Computed values

formula	symmetry	functional	result
C$_{15}$H$_{18}$O$_{7}$	P2$_{1}$	r²SCAN+rVV10 shifted to the HSE06 gap	refractive index (589 nm, 45° from c) 1.58; refractive index along the b axis at 589 nm 1.67; index of refraction at 27° to the a-axis for a wavelength of 589 nm 1.68
NaBiPo2	No. 166	r²SCAN+rVV10 shifted to the HSE06 gap	n$_{o}$(589 nm) 5.70; refractive index n in the crystallographic c direction at λ = 589 nm 5.07
C12H14BrNO2	P21	r²SCAN+rVV10 shifted to the HSE06 gap	index of refraction at 38° to the a-axis for a wavelength of 589 nm 1.63; refractive index along the b axis at 589 nm 1.74; refractive index (589 nm, 27° from c) 1.91
Li$_{3}$Bi$_{2}$ScS$_{6}$	C2/m	r²SCAN shifted to the HSE06 gap	refractive index along c* at a wavelength of 589 nm 2.90; refractive index along the b axis at 589 nm 3.23; refractive index n along [100] at λ = 589 nm 3.23